HSE06+D3 predicts that orthorhombic C2H6IBi (Pbca) has a conventional cell volume (Z = 8) of 1259 Å³.
r2SCAN+rVV10 gives rhombohedral CsFr2Te2 (R-3m) a conventional cell volume (hexagonal axes) of 1557 Å³, a number of atoms in the cell of 30 and a volume per atom of 51.91 Å³.
DFT-PBEsol gives tetragonal ZnBa3N2O (P4/mmm) a conventional cell volume of 149.7 Å³ and a number of formula units Z of 1.
r2SCAN+D3(BJ) gives TeI (Aea2) a conventional cell volume of 610.6 Å³ and a number of formula units Z of 8.